Calculated properties

When ScB2N3 (Amm2) is calculated with PBEsol, the unit cell volume is 237.7 Å³ and the number of formula units Z is 4.
We ran PBEsol on Cd6Te5S (P31m) and found that its cell volume (12 atoms) is 389.5 Å³ and its volume per atom is 32.46 Å³.
We ran MACE-MPA-0 (machine-learned potential) on NaLuO2 (I4_1/amd) and found that its unit cell volume is 208.1 Å³ and its number of atoms in the cell is 16.
We ran r²SCAN on KBaYWO6 (P4/nmm) and found that its conventional cell volume is 290.4 Å³, its number of atoms in the cell is 20 and its volume per atom is 14.52 Å³.
We ran r²SCAN on InTa2Se4 (Imm2) and found that its unit cell volume (Z = 2) is 348.9 Å³.
We ran PET-OMat-S (machine-learned potential) on rutile stannic oxide (P4_2/mnm) and found that its unit cell volume (6 atoms) is 75.76 Å³.
We ran PET-OMAD-S (machine-learned potential) on NbMoB4 (Immm) and found that its unit-cell volume (Z = 2) is 106.2 Å³.
When Li5Pt2H9 (I4/mcm) is calculated with r²SCAN, the cell volume (64 atoms) is 585.0 Å³.
When Sr2CuSbBr2 (R3m) is calculated with r2SCAN+rVV10, the unit-cell volume (hexagonal axes, Z = 3) is 554.6 Å³ and the volume per atom is 30.81 Å³.
We ran HSE06 on Mg5CdIr4Ag2 (I4/mmm) and found that its unit-cell volume is 385.1 Å³ and its number of atoms in the cell is 24.
When K2LiOs2O6 (R-3) is calculated with MACE-MPA-0 (machine-learned potential), the cell volume (hexagonal axes) is 463.4 Å³ and the number of atoms in the cell is 33.
When PbCdSe2 (R-3m) is calculated with PET-MAD-S 1.6 (machine-learned potential), the conventional cell volume (hexagonal axes) is 312.7 Å³ and the number of formula units Z is 3.
We ran r²SCAN on Ba2Y2Zn3Ag5 (P1) and found that its volume of the unit cell is 295.7 Å³, its number of atoms in the cell is 12 and its volume per atom is 24.64 Å³.
When Y6AsPS4 (C2/m) is calculated with HSE06, the volume of the unit cell is 522.9 Å³ and the number of atoms in the cell is 24.
When ZrFeCoGa (F-43m) is calculated with r²SCAN, the unit-cell volume is 215.4 Å³, the number of formula units Z is 4 and the volume per atom is 13.46 Å³.
We ran r2SCAN+D3(BJ) on TiNbCP (P4/mmm) and found that its unit-cell volume (4 atoms) is 52.31 Å³.